Rb$_2$LiGaF$_6$ in P-3m1 by DFT (r2SCAN) -> centroid of the occupied Rb p-projected density of states -6.51 eV
rubidium tetrafluoroborate in P4$_2$/nmc by DFT (r2SCAN) -> centroid of the occupied Rb p-projected density of states -6.03 eV, energy of the F p band bottom relative to the Rb p band top 1.09 eV